Simulation summary

Calculations on Ga4Au9Ag2 in P-3m1 with r²SCAN yield a Drude plasma frequency of 6.61 eV, a square root of the mean-square Fermi velocity of 9.69 ×10⁵ m/s, a ρ·λ of 11.6 ×10⁻¹⁶ Ω m², a smallest principal plasma frequency of 4.51 eV, a highest plasma frequency ωp in any direction of 7.44 eV and a resistivity scaling figure of merit ρλ for the best axis of 9.59 ×10⁻¹⁶ Ω m².
Calculations on Gd5As2O10Cl in C2/m with r²SCAN yield a ΔE_hull of 0.0 meV/atom, a cohesive energy of the solid of 6.16 eV/atom and a theoretical density of 6.97 g/cm^3.
Calculations on cupric selenate (CuSeO4) in P-1 with r²SCAN yield an electron m* at 7° relative to the a axis of 12 m₀ and an effective mass mn* for electrons 12° away from the c axis of 31 m₀.
With r2SCAN+rVV10, we obtain for C14H20O3 in P-1 an average net Bader charge per C atom of 0.21 e, an average net Bader charge per H atom of 0.03 e and an average net Bader charge per O atom of -1.14 e.
Calculations on SnGeMoO6 in P42nm with r2SCAN and HSE06 (remark: signs depend on the cell's orientation) yield a piezoelectric stress coefficient e15 of -0.09 C m⁻², a piezoelectric stress coefficient e31 of 0.02 C m⁻² and a piezoelectric stress coefficient e33 of 0.13 C m⁻².
With DD-r2SCANH with spin-orbit coupling, we obtain for zircon-type bismuth vanadium tetraoxide a calculated band gap of 3.88 eV.
Calculations on CrW4Nb3 in P4/mmm with r²SCAN yield an ε2^inter(3 eV) of 20 and an ε2^inter(5 eV) of 23.
Calculations on BaRhP2O8 in C2/m (600 K) with r²SCAN yield a wavenumber below which modes carry 50% of the heat in a polycrystal with 100 nm grains of 128 cm-1 and a wavenumber below which modes carry 90% of the heat in a polycrystal with 100 nm grains of 442 cm-1.
Calculations on Zn-site Ag in wurtzite zinc monoxide (growth conditions most conducive to defect formation) with r2SCAN with HSE06 band edges (remark: further charges may be stable) yield a charge-state 0 formation energy (EF at the VB maximum) of 2.09 eV and a charge-state -1 formation energy (EF at the VB maximum) of 3.53 eV.
With r2SCAN+rVV10, we obtain for a film of Fm-3m LiF (100) on I41/a SrZnF4 (001) a work per unit area to separate the interface into two free surfaces of 0.555 J/m2, a shortest interatomic distance across the interface of 1.96 Å and an interface dipole Δ of -0.149 eV.
With r²SCAN, we obtain for Pb3LiNa3O8 in R-3m a valence-band separation Ev1 − Ev2 of 0.00 eV.
With r²SCAN, we obtain for Eu3OsO7 in Cmcm a Eu 5d projected DOS at the Fermi level (states/eV per Eu atom) of 0.037, a Eu 4f projected DOS at the Fermi level (states/eV per Eu atom) of 1.76, an Os 5d projected DOS at the Fermi level (states/eV per Os atom) of 0.63 and an O 2p projected DOS at the Fermi level (states/eV per O atom) of 0.17.